Computed values

According to r2SCAN, CuKPaS₄ in P2₁/m, No. 11 has an interband ε2 at 0.5 eV of 0.00, an interband ε2 at 0.75 eV of 0.48, an interband ε2 at 1 eV of 3.1, an interband ε2 at 1.25 eV of 2.8, an interband ε2 at 1.5 eV of 4.7 and an interband ε2 at 2 eV of 11. According to r2SCAN, Al₁₂CrNi in Amm2, No. 38 has a DOS at EF of 0.30 per eV per atom. At the r2SCAN+rVV10 level, Rb3Nb2AsSe11 in Cc shows a hole effective mass along [101̄] of 2.2 mₑ, a hole effective mass along the b axis of 23 mₑ and a mh* at 23° from [101] of 26 mₑ. According to r2SCAN, AuIrSc₂ in P4/mmm, No. 123 has a nearest-neighbour Sc–Au distance of 2.86 angstrom and a nearest-neighbour Sc–Ir distance of 2.86 angstrom. At the r2SCAN level, HfN₃Y₂ in C2/m, No. 12 shows a theoretical density of 8.22 g/cm3, an E_compound − E_competing phases of 2 meV atom⁻¹, a crystal binding energy relative to isolated atoms of 6.81 eV per atom and a DOS at EF of 0.17 per eV per atom. At the r2SCAN level, AgF₂O₂Ta in P2₁/m, No. 11 shows an elastic constant C46 of -2.9 GPa. At the PBEsol level, Au₂Rh₇ in P3̄1m, No. 162 shows an atomic volume of 14.3 A^3/atom. According to r2SCAN, Bi₂Pd₄Sr in P4₂/mnm, No. 136 has a R at λ = 450 nm of 49 %, a R at λ = 550 nm of 56 %, a R at λ = 633 nm of 62 % and a R at λ = 650 nm of 63 %. According to r2SCAN, rock-salt CTa in Fm3̄m, No. 225 has a Tc with μ* = 0.10 of 14 K and a Tc with μ* = 0.16 of 9.2 K. According to r2SCAN, C₅Nb₆ in P3₁12, No. 151 (remark: metallic, and in good metals electrons carry most of the heat) has a bulk-to-shear modulus ratio of 1.47, a longitudinal acoustic velocity of 7.90 km s⁻¹, a shear wave velocity of 4.72 km s⁻¹, a Debye-averaged speed of sound of 5.23 km s⁻¹, a Debye temperature (ΘD) of 675 K and a κph,min of 1.8 W/(m K). According to r2SCAN, B₂BaPt₈Sr in P6/mmm, No. 191 has a R at λ = 450 nm of 48 %, a R at λ = 550 nm of 54 %, a R at λ = 633 nm of 56 % and a R at λ = 650 nm of 56 %. According to r2SCAN, CaRh4In3 in P4/mmm has a shear modulus G of 68.7 GPa, a Young's modulus of 177 GPa, a Poisson's ratio of 0.29, a theoretical density of 9.72 g/cm3, an inverse volume compressibility of 140 GPa and an AU of 0.05. At the HSE06 level, BrCa₄IP₂ in P2/m, No. 10 shows a formation energy of -1.64 eV per atom. According to r2SCAN, F₇GeY in P2₁/c, No. 14 has an EFG Vzz (Y) of -5.61 ×10²¹ V/m², a quadrupole asymmetry parameter for yttrium of 0.37, an EFG Vzz (Ge) of -0.91 ×10²¹ V/m², a quadrupole asymmetry parameter for germanium of 0.16, a Ge quadrupolar coupling magnitude of 4.29 MHz and a Ge NQR frequency ν_NQR (highest line) of 0.714 MHz. According to r2SCAN+D3(BJ)-ATM, CdK₂O₄Ti in I4̄, No. 82 (+2.25% shear strain between [001] and [110]) has a me* of 0.71 mₑ. At the r2SCAN level, CuIn₄Pt₂ in R3̄m, No. 166 shows a CIE L* of 85, a CIE 1976 a* coordinate of 0.00, a colour coordinate b* of 11 and a metric chroma C*ab of 11. According to r2SCAN, the (110) surface plane of K₃NO₃ in I4cm, No. 108 has a surface energy per unit area of 0.27 J/m^2. According to r2SCAN, Ba₂Ga₂O₇Si in P2₁, No. 4 has an E(VB) − E(VB−1) of 0.04 eV. According to r2SCAN, AlIn₃Sc₁₂ in P4/mmm, No. 123 has a magnetization M of 0.47 μB/atom. At the HISS level, WC2 in R-3m shows an atomic volume of 8.3 A^3/atom. At the r2SCAN + spin-orbit coupling level, HfTaFe in I4mm shows a spin magnetization of 0.20 T. At the r2SCAN+U level, Gd₄Mo₄O₁₁ in Pbam, No. 55 shows a calculated band-gap energy of 1.48 eV. At the r2SCAN and r2SCAN+rVV10 level, AlTe in P6₃/mmc, No. 194 shows a highest polar LO phonon frequency of 293 cm^-1. At the r2SCAN+U level, CrNbO₆V in P4₂nm, No. 102 shows an energy above the ground-state hull of 9 meV atom⁻¹ and a theoretical density of 5.13 g/cm3. At the Boltzmann equation in the hybrid HSE06 level, MgO₆PtTe in P4₂nm, No. 102 (temperature: 300) shows a HSE06-BTE ⟨κl⟩ at 300 K of 34.73 W/(m K), a κL along the lowest-κ direction at 300 K (HSE06, BTE) of 30.94 W/(m K), an anisotropy factor κ_lat(max)/κ_lat(min) at T = 300 K from the BTE with the HSE06 hybrid functional of 1.37, a mean relative phonon linewidth at 300 K (BTE, HSE06) of 0.61 % and a relative coherence contribution to the lattice thermal conductivity at 300 K (BTE, HSE06) of 0.76 %. According to HSE06, Mn₂O₂₄P₆SnV₃ in P1, No. 1 has a largest magnitude of the magnetisation integrated over one Mn-centred atomic sphere of 4.36 μB and a largest magnitude of the magnetisation integrated over one V-centred atomic sphere of 1.51 μB. At the r2SCAN level, Ba₂BiGe₃Mg₄ in P4̄m2, No. 115 shows a nearest-neighbour Mg–Ge distance of 2.63 angstrom, a nearest-neighbour Mg–Bi distance of 2.89 angstrom and a nearest-neighbour Ba–Mg distance of 3.65 angstrom. At the r2SCAN+rVV10 with HSE06 band edges level, I-42d AgInS2(110) on I-42d AgGaSe2(110), fit 3 (remark: this method missed its lab check) shows a valence band offset Ev(AgInS₂) − Ev(AgGaSe₂) of -0.45 eV and a conduction band offset Ec(AgInS₂) − Ec(AgGaSe₂) of -0.39 eV. According to r2SCAN, Ti3Ir2CuGa2Al in Amm2 has an atomic volume of 14.8 A^3/atom. At the r2SCAN+rVV10 with HSE06 band edges level, Mg-site Cr in CdHgMg₂Se₄ in I4̄2m, No. 121 shows a number of unpaired electrons in the +2 charge state of 2, a number of unpaired electrons in the +1 charge state of 3 and a number of unpaired electrons in the 0 charge state of 4. According to HSE06, RbSrH2F in P4/mmm has a calculated smallest direct band-gap energy Eg,dir of 3.73 eV and a calculated E_gap with SO coupling of 3.71 eV. At the HSE06 level, Tl2Cu2TeO6 in C2/m shows a calculated smallest direct band-gap energy Eg,dir of 2.81 eV and a calculated E_gap with SO coupling of 2.20 eV.